Calculated properties

Formula	Symmetry	Theory	Result
ordered Sc0.6Al0.4N	R-3m	r2SCAN-L	unit-cell volume (hexagonal axes) 303.5 Å³; number of atoms in the cell 30
Sr6S5	C2/m	r2SCAN+rVV10	unit-cell volume (Z = 2) 653.4 Å³; volume per atom 29.70 Å³